Y3Cu3Sb4 (I-43d) | r2SCAN | e_33,max: 0.86 C/m² | maximum longitudinal piezoelectric coefficient d_33: 8.0 pC/N | largest g_33 over all crystal orientations: 28.4 mV m/N | highest piezoelectric charge constant in shear: 13.8 pC/N | piezoelectric d coefficient for hydrostatic loading: 0.0 pC/N | maximum electromechanical coupling coefficient k_t²: 1.7 %
wurtzite lithium bromide | r2SCAN | e_33,max: 0.29 C/m² | maximum longitudinal piezoelectric coefficient d_33: 16.3 pC/N | largest g_33 over all crystal orientations: 328.7 mV m/N | highest piezoelectric charge constant in shear: 22.1 pC/N | piezoelectric d coefficient for hydrostatic loading: 0.3 pC/N | maximum electromechanical coupling coefficient k_t²: 5.6 %